First-principles data

[r2SCAN+rVV10] Nb6GdCl18 (R-3, rhombohedral): cell volume (hexagonal axes, Z = 3) = 1886 Å³
[MACE-MPA-0 (machine-learned potential)] TiGe2O6 (C222, orthorhombic): unit cell volume (18 atoms) = 324.7 Å³
[r2SCAN+U] lithium iron(III) oxide (LiFeO2) (Pnnm, orthorhombic): cell volume V (Z = 2) = 69.68 Å³
[PET-MAD-S 1.6 (machine-learned potential)] ScGaInP3 (P63mc, hexagonal): unit cell volume = 288.9 Å³, number of formula units Z = 2
[GGA-PBEsol] Cu2GeSTe2 (Imm2, orthorhombic): unit cell volume (Z = 2) = 278.4 Å³
[SevenNet-0 (machine-learned potential)] szomolnokite (H2FeSO5) (C2/c) (remark: not the ground state): volume of the unit cell (36 atoms) = 386.0 Å³
[GGA-PBE] RbSmO2 (R-3m): unit-cell volume (hexagonal axes) = 223.3 Å³, number of atoms in the cell = 12
[GGA-PBEsol] GaSrSb (P3m1, trigonal): unit cell volume = 85.24 Å³, number of formula units Z = 1
[r2SCAN+rVV10] Mg5Te4S (I-4m2, tetragonal): unit cell volume = 617.2 Å³, number of formula units Z = 2
[r2SCANh] Ag2HgSnTeSe3 (P1): conventional cell volume = 235.7 Å³, number of atoms in the cell = 8, volume per atom = 29.46 Å³
[r2SCAN+rVV10] NbSn2Se3Te3 (P3m1, trigonal): volume of the conventional unit cell (9 atoms) = 250.7 Å³
[HISS] Ti3HfC4 (Cmmm, orthorhombic): unit cell volume = 168.8 Å³, number of atoms in the cell = 16
[r²SCAN] DyBO3 (Pnma): volume of the unit cell = 212.6 Å³, number of formula units Z = 4
[r2SCAN+U] NaLaFeNbO6 (P21): unit cell volume = 243.2 Å³, number of atoms in the cell = 20
[PET-OMat-S (machine-learned potential)] AlScAs2 (P4/mmm, tetragonal): unit cell volume (4 atoms) = 80.40 Å³
[rev-vdW-DF2] ZrSn2S4Se2 (C2/m): unit cell volume (18 atoms) = 432.1 Å³
[r2SCAN+rVV10] CrMg5As4 (P-3m1, trigonal): unit cell volume (Z = 7) = 1417 Å³
[PET-OMat-S (machine-learned potential)] Fe8Mo3Ti (P3m1, trigonal): cell volume (12 atoms) = 147.1 Å³, volume per atom = 12.26 Å³
[MACE-MPA-0 (machine-learned potential)] Sc2MgSi2O8 (P-3c1, trigonal): unit cell volume (26 atoms) = 347.8 Å³
[GGA-PBE] Ga6P5As (P3m1, trigonal): volume of the conventional unit cell (12 atoms) = 256.3 Å³, volume per atom = 21.36 Å³
[GGA-PBEsol] Zn5Au2Rh (Fmmm, orthorhombic): conventional cell volume (32 atoms) = 460.7 Å³
[GGA-PBE] LAO (LaAlO3) (Imma, orthorhombic): unit-cell volume = 222.9 Å³, number of formula units Z = 4
[HSE] Cd3Mg2Se2Te3 (F222, orthorhombic): unit-cell volume = 1281 Å³, number of atoms in the cell = 40
[r2SCAN+U] yttrium orthoferrite (YFeO3) (R3c, rhombohedral): unit cell volume (hexagonal axes, 30 atoms) = 350.7 Å³